Formula, Space group, Functional, Result
GaB3N2As2, R3m, PBEsol, unit cell volume (hexagonal axes) 269.8 Å³; number of atoms in the cell 24
NaInS2, R-3m, HSE06, conventional cell volume (hexagonal axes) 251.5 Å³; number of atoms in the cell 12
TiVO4, Cmmm, SevenNet-0 (machine-learned potential), unit cell volume (Z = 2) 126.2 Å³
ZrHfNbN3, P3m1, LDA, unit-cell volume 66.06 Å³; number of formula units Z 1; volume per atom 11.01 Å³
Ti2VBi, P4/mmm, PET-OMat-S (machine-learned potential), volume of the unit cell 72.29 Å³; number of atoms in the cell 4; volume per atom 18.07 Å³
Zr2AsP3, P4/nmm, r2SCAN, volume of the conventional unit cell 208.7 Å³; number of formula units Z 2
K7Ba2Ta3Se15, P21, rev-vdW-DF2, unit cell volume (Z = 2) 1483 Å³
CsNaPH, P3m1, optB88-vdW, conventional cell volume 107.9 Å³; number of formula units Z 1
CsTeF5, Pnma, r2SCAN, unit cell volume (28 atoms) 560.8 Å³
strontium orthosilicate, Fddd, r2SCAN, conventional cell volume 849.5 Å³; number of atoms in the cell 56; volume per atom 15.17 Å³
Hf3TaN, Pm-3m, PBEsol, volume of the conventional unit cell (5 atoms) 85.46 Å³; volume per atom 17.09 Å³
SbPS, P4/nmm, r2SCAN+D3(BJ), volume of the unit cell (6 atoms) 117.3 Å³; volume per atom 19.56 Å³